First-principles data

orthorhombic LaScTe₃ (Pnma, #62) was studied in r2SCAN+rVV10, where its main component V_zz of the EFG tensor at La equals 2.84 ×10²¹ V/m², its La quadrupolar asymmetry parameter η_Q equals 0.89, its magnitude of e²qQ/h at the La site equals 14.2 MHz, its max. NQR freq. (La) equals 2.78 MHz, its main component V_zz of the EFG tensor at Sc equals -1.29 ×10²¹ V/m² and its Sc quadrupolar asymmetry parameter η_Q equals 0.38.